Co₃GaC [Pm3̄m] / AM05 / unit cell volume: 49.85 Å³ / number of atoms in the cell: 5
MgCd3Se3S [R3m] / WC / unit cell volume (hexagonal axes, 24 atoms): 649.1 Å³ / volume per atom: 27.05 Å³
Ti2WPt [Fm-3m] / r²SCAN+rVV10 / unit cell volume (16 atoms): 246.0 Å³ / volume per atom: 15.37 Å³
VPd14Pt [P4/mmm] / DFT (r2SCAN) / unit cell volume: 237.8 Å³ / number of atoms in the cell: 16
Ta₄Rh₄As₃P [Pm] / hybrid DFT (HSE06) / unit cell volume: 178.3 Å³ / number of formula units Z: 1
Ga₂InN₂Sb [P3m1] / r²SCAN+rVV10 / unit cell volume (6 atoms): 109.0 Å³ / volume per atom: 18.17 Å³
YIrCoSi₂ [I4̄m2] / DFT-PBE / unit cell volume: 157.2 Å³ / number of atoms in the cell: 10 / volume per atom: 15.72 Å³
Mo₄InB₄ [Immm] / DFT (r2SCAN) / unit cell volume: 427.3 Å³ / number of atoms in the cell: 36
Li₂CdSiSe₄ [I4̄] / DFT (r2SCAN) / unit cell volume (16 atoms): 389.1 Å³
Li₂Ca₂NdLuF₁₂ [P3] / r²SCAN0 / unit cell volume: 205.4 Å³ / number of formula units Z: 1
CaMgRh2O5 [Pbam] / DFT (r2SCAN) / unit cell volume: 386.3 Å³ / number of formula units Z: 4
TaNbC₂ [P6̄m2] / RPBE / unit cell volume: 47.02 Å³ / number of formula units Z: 1 / volume per atom: 11.75 Å³
TiVN₂ [P4/mmm] / DFT (r2SCAN) / unit cell volume (Z = 1): 37.12 Å³
SeO3 [Pnna] / DFT (r2SCAN) / unit cell volume (16 atoms): 167.1 Å³
Na₂Hf₂O₅ [C2/m] / LDA+U / unit cell volume: 279.0 Å³ / number of atoms in the cell: 18
Ba₈Cu₃Nb₅O₂₄ [Amm2] / DFT (r2SCAN) / unit cell volume (Z = 2): 1104 Å³
metatelluric acid [P2₁/c] / r²SCAN+rVV10 / unit cell volume: 128.9 Å³ / number of formula units Z: 2
YbPb [P4/mmm] / DFT (r2SCAN) / unit cell volume (Z = 1): 56.62 Å³
SrPuCl₄ [C2/c] / r²SCAN+rVV10 / unit cell volume (24 atoms): 638.9 Å³
Li3Sb [Fm-3m] / PET-OMAD-S (machine-learned potential) / unit cell volume: 272.7 Å³ / number of atoms in the cell: 16
Mg₃Hf₂Ru [P4/mmm] / r²SCAN+SOC / unit cell volume: 121.5 Å³ / number of atoms in the cell: 6
Na2TiF6 [P-3m1] / LDA+U / unit cell volume: 103.2 Å³ / number of formula units Z: 1 / volume per atom: 11.46 Å³
PbSeS [Ima2] / ωB97X / unit cell volume (12 atoms): 320.0 Å³
LiOs₂CuO₆ [R32] / DFT-PBE / unit cell volume (hexagonal axes, Z = 3): 311.3 Å³